DFT results

Crystal & Symmetry & System & Method & Result \\
\hline
K$_{2}$Rb$_{2}$CsBr$_{5}$ & Immm & - & r²SCAN & heat of formation -1.99 eV atom⁻¹ \\
RuCo3Si4 & R3 & -1% biaxial strain in the (0001) plane & MACE-MPA-0 (machine-learned potential) & volume per atom 11.3 Å^3/atom \\
PdAcYSe$_{3}$ & Cmcm & - & HSE & computed minimum direct band gap 1.32 eV \\
InCl & Cmcm & - & a calculation of masses (PBEsol's bands fitted to HSE06's, without spin-orbit coupling) & HSE06 conduction-band complexity factor 2.1; HSE06 electron DOS mass 0.47 m_e; smallest principal electron effective mass (HSE06) 0.18 m_e; largest principal electron effective mass (HSE06) 0.39 m_e; min[E$_{CB2}$(k) − E$_{CB1}$(k)] for k near the CBM (HSE06) 1.14 eV; assured electron Fermi-surface complexity factor N$_{v}$*K* at the HSE06 level 2.1 \\